ThSbTe (space group P4/nmm) by r2SCAN => M<sub>tot</sub> per f.u. 0.00 μ_B
Fe<sub>9</sub>PtNi<sub>2</sub> (space group P4/mmm, No. 123) by r2SCAN+rVV10 (remark: another spin order may be lower) => M<sub>tot</sub> per f.u. 27.39 μ_B
Th<sub>2</sub>Pa<sub>2</sub>U (space group C2/m, No. 12) by PBE => M<sub>tot</sub> per f.u. 0.00 μ_B
Y<sub>2</sub>Ti<sub>2</sub>Si<sub>3</sub> (space group C2/c, No. 15) by r2SCAN => M<sub>tot</sub> per f.u. 1.56 μ_B
CsScMnCl6 (space group P312) by r2SCAN+rVV10 => M<sub>tot</sub> per f.u. 5.00 μ_B
Sb<sub>3</sub>Se<sub>2</sub>S (space group P-3m1, No. 164) by vdW-DF-cx => M<sub>tot</sub> per f.u. 0.00 μ_B
CuSO<sub>4</sub> (copper sulfate) (space group P2<sub>1</sub>/m, No. 11) by HSE06+D3(BJ) (remark: not the ground state) => M<sub>tot</sub> per f.u. 1.00 μ_B
DyVO<sub>4</sub> (dysprosium vanadate) (space group I4<sub>1</sub>/a, No. 88) by r2SCAN (remark: 4f moments left out) => M<sub>tot</sub> per f.u. 0.00 μ_B